Calculated properties

r2SCAN+U+rVV10 run on BaMnGe2Cl8 (P-1) finished: E_above_hull = 58 meV/atom, mass density = 3.18 g/cm^3
r2SCAN+rVV10 run on SnTe5 (P2/m), (010) surface plane finished: work function = 4.57 eV
r2SCAN with HSE06 band edges run on Ca2Hf7O16 (R-3), Hf_Ca center, under the most favorable growth conditions for the defect finished: formation energy (charge +2, Fermi level at VBM) = -7.18 eV
r2SCAN+SOC run on HgCu4 (I4/m) (remark: doubtful: it includes the strain energy of another functional's geometry) finished: enthalpy of formation = 0.07 eV per atom
r²SCAN run on BaCaGa3 (Cmcm) finished: wavelength of the reflectance dip = 490 nm, reflectivity at the dip wavelength = 38 %
r²SCAN run on Mg2GeN2 (P42/mbc) finished: mass density = 4.19 g/cm^3, energy relative to competing phases = 125 meV/atom, atomisation energy per atom = 4.01 eV per atom, density of states at the Fermi level = 0.03 per eV per atom
MACE-MPA-0+D3(BJ) (machine-learned potential) run on indium tantalate (I4_1/a) finished: enthalpy of formation = -2.46 eV per atom
r²SCAN run on YTi4Ir5 (P4/mmm) finished: unscreened free-electron (Drude) plasma energy = 3.71 eV, minimum unscreened plasma energy over polarizations = 1.53 eV, lowest plasmon energy ħω_pl = 12.21 eV, solar absorptance α_s (opaque) = 44 %, T_vis of a 10 nm film = 22 %, spectral width of the hyperbolic regime = 0.00 eV